Simulation summary

CsLaZr2O6 [Amm2] by SevenNet-l3i5 (machine-learned potential) => unit cell volume 304.4 Å³, number of formula units Z 2
BaCa2CuSr [P4/mmm] by r2SCAN => unit cell volume 213.2 Å³, number of atoms in the cell 5, volume per atom 42.63 Å³